Simulation summary

1. melt-quenched amorphous Ge0.35Si0.13Sb0.11Te0.115Se0.295: a learned potential density 4.574 g/cm3, number density 34.246 atoms/nm³, average number of nearest neighbors per atom 3.141
2. Sr5Pd2Ga (space group I4/mcm): r2SCAN meta-GGA absorption cross section per unit volume of a small sphere in water from 400 to 700 nm 33 μm²/μm³, absorption cross section per unit volume of a small sphere in water from 700 to 1350 nm 7.1 μm²/μm³
3. K3CdZn2F9 (space group P-3m1): r2SCAN meta-GGA volume per atom 14.3 Å³/atom
4. amorphous Si74Y15Ge11 oxide: r2SCAN+rVV10 (remark: a learned potential made the glass) density 2.87 g/cm3